LaCu3Al2 in P6/mmm | r2SCAN | conventional cell volume 100.9 Å³ | number of formula units Z 1 | volume per atom 16.81 Å³
Li₂CuSi in #216 | PBEsol | conventional cell volume 192.0 Å³ | number of formula units Z 4
rock-salt ScAs in #225 | PBEsol | conventional cell volume (Z = 4) 158.9 Å³
LiRhTe2 in R-3m | PBEsol | conventional cell volume (hexagonal axes) 266.1 Å³ | number of formula units Z 3 | volume per atom 22.18 Å³
HgF₂ in #225 | BLYP | conventional cell volume (12 atoms) 186.0 Å³
Ca₂HFBr₂ in #115 | PET-MAD-S 1.6 (machine-learned potential) (remark: doubtful: it relaxed to a cell whose proportions differ from the given one's by over 8%) | conventional cell volume 120.7 Å³ | number of formula units Z 1
NaTe3 in C2/m | PBEsol | conventional cell volume (16 atoms) 570.3 Å³ | volume per atom 35.64 Å³
Zn₄Si in #87 | LDA | conventional cell volume 139.8 Å³ | number of formula units Z 2 | volume per atom 13.98 Å³
K₂DyPuO₆ in #225 | r2SCAN | conventional cell volume (40 atoms) 610.8 Å³
Mo₇W₂Ir₃Pt₃Al₉ in #1 | r2SCAN | conventional cell volume 362.1 Å³ | number of formula units Z 1
wurtzite InSb | r2SCAN+SOC | conventional cell volume (4 atoms) 140.9 Å³ | volume per atom 35.23 Å³
NbS₂I₂ in #2 | r2SCAN+rVV10 | conventional cell volume 288.3 Å³ | number of formula units Z 2
HfN in #186 | PBE | conventional cell volume (4 atoms) 59.86 Å³
GaAl₃O₆ in #146 | PET-MAD-S 1.6 (machine-learned potential) | conventional cell volume (hexagonal axes) 263.9 Å³ | number of formula units Z 3
CsRbSnCl₆ in #216 | LDA | conventional cell volume 972.9 Å³ | number of formula units Z 4
KVBr4Cl2 in I-4m2 | LDA | conventional cell volume (16 atoms) 434.8 Å³
Zn2Sb3I in C2/c | r2SCAN+rVV10 | conventional cell volume (Z = 4) 700.6 Å³ | volume per atom 29.19 Å³
WIr8 in I4/mmm | PBEsol | conventional cell volume (18 atoms) 255.4 Å³
IrAl3 in Pmm2 | PET-OMAD-S (machine-learned potential) | conventional cell volume 57.32 Å³ | number of formula units Z 1
TlGd2CuO4 in P21/m | r2SCAN+U+rVV10 | conventional cell volume (16 atoms) 271.7 Å³
Mg₂Cd₄S₅Se in #156 | PET-OMat-S (machine-learned potential) | conventional cell volume 309.1 Å³ | number of atoms in the cell 12
Ca₄Pt₂FeNiN₂ in #139 | r2SCAN | conventional cell volume (Z = 2) 350.9 Å³ | volume per atom 17.55 Å³
MgGeS₃ in #15 | MACE-MPA-0 (machine-learned potential) | conventional cell volume (Z = 8) 855.0 Å³ | volume per atom 21.38 Å³
RbOH·2H₂O in #107 | r2SCAN+rVV10 | conventional cell volume 169.2 Å³ | number of formula units Z 2
GaBiO4 in Cmmm | r2SCAN | conventional cell volume (12 atoms) 141.9 Å³
Fr2ICl in R-3m | r2SCAN+rVV10 | conventional cell volume (hexagonal axes) 614.2 Å³ | number of formula units Z 3
ZrPd2Au in Fmmm | r2SCAN+D3(BJ) | conventional cell volume (Z = 4) 263.0 Å³ | volume per atom 16.44 Å³
InAl3SbAs3 in P3m1 | PBEsol | conventional cell volume 205.6 Å³ | number of atoms in the cell 8
LiMn2F9 in P321 | r2SCAN | conventional cell volume 139.6 Å³ | number of formula units Z 1
Ba₄Mg₄SbAs₃F₄ in #99 | r2SCAN | conventional cell volume 383.4 Å³ | number of formula units Z 1
ordered In₀.₅Ga₀.₅P in #115 | PBE | conventional cell volume (8 atoms) 188.4 Å³
BiSeCl in #62 | r2SCAN+rVV10 | conventional cell volume (12 atoms) 334.7 Å³